First-principles data

Task: estimate the r2SCAN meta-GGA result for PrCdSbO in P4/nmm.
Answer: minimum praseodymium–oxygen bond distance d_min 2.42 Å and minimum cadmium–antimony bond distance d_min 2.91 Å

Task: estimate the r2SCAN+rVV10 result for C6H6O7 in P212121.
Answer: minimum hydrogen–oxygen bond distance d_min 0.99 Å, minimum carbon–hydrogen bond distance d_min 1.09 Å and minimum carbon–oxygen bond distance d_min 1.21 Å

Task: estimate the r2SCAN meta-GGA result for Pd2As in Amm2.
Answer: minimum palladium–arsenic bond distance d_min 2.48 Å

Q: What does r2SCAN+rVV10 give for ordered Cs2Te0.5S0.5 in P4/mmm?
A: The minimum cesium–sulfur bond distance d_min is 3.56 Å and the minimum cesium–tellurium bond distance d_min is 3.77 Å.

Task: estimate the r2SCAN meta-GGA result for Gd6MoO12 in R-3.
Answer: minimum molybdenum–oxygen bond distance d_min 1.94 Å and minimum gadolinium–oxygen bond distance d_min 2.22 Å

Task: estimate the r2SCAN meta-GGA result for AgTaS2 in P63/mmc.
Answer: minimum silver–sulfur bond distance d_min 2.40 Å and minimum tantalum–sulfur bond distance d_min 2.47 Å

Q: What does r2SCAN meta-GGA give for YZn3P3 in P63/mmc?
A: The minimum zinc–phosphorus bond distance d_min is 2.29 Å and the minimum yttrium–phosphorus bond distance d_min is 2.84 Å.

Q: What does r2SCAN meta-GGA give for LiAgHfSe3 in P21/m?
A: The minimum silver–selenium bond distance d_min is 2.54 Å, the minimum hafnium–selenium bond distance d_min is 2.62 Å and the minimum lithium–selenium bond distance d_min is 2.69 Å.

Task: estimate the r2SCAN meta-GGA result for potassium hexafluororhodate(IV) (K2RhF6) in P-3m1.
Answer: minimum rhodium–fluorine bond distance d_min 1.92 Å and minimum potassium–fluorine bond distance d_min 2.81 Å

Task: estimate the r2SCAN meta-GGA result for Ho2O3 in Ia-3.
Answer: minimum holmium–oxygen bond distance d_min 2.23 Å

Q: What does r2SCAN meta-GGA give for NbV5Ga2 in Pbam?
A: The smallest vanadium–vanadium separation d_min is 2.54 Å, the minimum vanadium–gallium bond distance d_min is 2.56 Å and the minimum niobium–vanadium bond distance d_min is 2.62 Å.

Q: What does r2SCAN+rVV10 give for SbAt3Cl8 in P-1?
A: The minimum antimony–chlorine bond distance d_min is 2.36 Å, the minimum astatine–chlorine bond distance d_min is 2.47 Å and the smallest astatine–astatine separation d_min is 3.06 Å.

Q: What does r2SCAN meta-GGA give for NiRh4IrGa2 in P4/mmm?
A: The minimum nickel–rhodium bond distance d_min is 2.59 Å, the minimum rhodium–gallium bond distance d_min is 2.59 Å and the minimum rhodium–iridium bond distance d_min is 2.67 Å.

Q: What does r2SCAN+rVV10 give for RbLi2YCl6 in R-3?
A: The minimum lithium–chlorine bond distance d_min is 2.53 Å, the minimum yttrium–chlorine bond distance d_min is 2.63 Å and the minimum rubidium–chlorine bond distance d_min is 3.26 Å.

Q: What does r2SCAN meta-GGA give for Y2Au3In5 in Cmc21?
A: The minimum gold–indium bond distance d_min is 2.74 Å, the minimum yttrium–gold bond distance d_min is 2.98 Å and the minimum yttrium–indium bond distance d_min is 3.24 Å.

Q: What does r2SCAN meta-GGA give for MgCoSn in P4/nmm?
A: The minimum cobalt–tin bond distance d_min is 2.59 Å and the minimum magnesium–cobalt bond distance d_min is 2.74 Å.

Q: What does r2SCAN meta-GGA give for SrAg2SnGe in I4mm?
A: The minimum tin–germanium bond distance d_min is 2.65 Å, the minimum silver–germanium bond distance d_min is 2.67 Å and the minimum strontium–germanium bond distance d_min is 3.48 Å.

Task: estimate the r2SCAN meta-GGA result for Na3AlB4O9 in P21/m.
Answer: minimum boron–oxygen bond distance d_min 1.37 Å, minimum aluminum–oxygen bond distance d_min 1.75 Å and minimum sodium–oxygen bond distance d_min 2.17 Å

Q: What does r2SCAN meta-GGA give for VRuRhPt in Pmmm?
A: The minimum rhodium–platinum bond distance d_min is 2.66 Å and the minimum vanadium–ruthenium bond distance d_min is 2.66 Å.

Q: What does r2SCAN meta-GGA give for ordered BaCd0.5Zn0.5OSe in P3m1?
A: The minimum zinc–oxygen bond distance d_min is 1.88 Å, the minimum cadmium–oxygen bond distance d_min is 2.13 Å, the minimum barium–oxygen bond distance d_min is 2.56 Å, the minimum zinc–selenium bond distance d_min is 2.59 Å and the minimum cadmium–selenium bond distance d_min is 2.67 Å.

Q: What does r2SCAN meta-GGA give for La2Rh3IrSi4 in P-4m2?
A: The minimum iridium–silicon bond distance d_min is 2.44 Å, the minimum rhodium–silicon bond distance d_min is 2.44 Å and the minimum lanthanum–rhodium bond distance d_min is 3.19 Å.

Q: What does r2SCAN meta-GGA give for Y4Sc3 in R-3?
A: The minimum yttrium–scandium bond distance d_min is 3.28 Å and the smallest yttrium–yttrium separation d_min is 3.39 Å.

Q: What does r2SCAN meta-GGA give for Y2Au in Cmc21?
A: The minimum yttrium–gold bond distance d_min is 2.94 Å.

Task: estimate the r2SCAN+U+rVV10 result for Na2CuMnI6 in R3.
Answer: minimum copper–iodine bond distance d_min 2.51 Å, minimum manganese–iodine bond distance d_min 2.78 Å and minimum sodium–iodine bond distance d_min 3.06 Å